Simulation summary

Au1 S2 Y1 (P6_3/mmc) was studied in DFT-HSE06, where its cell volume equals 215.4 Å³ and its number of atoms in the cell equals 8.
lead dioxide (P4_2/nmc) was studied in DFT-r2SCAN, where its unit cell volume (Z = 2) equals 78.30 Å³ and its volume per atom equals 13.05 Å³.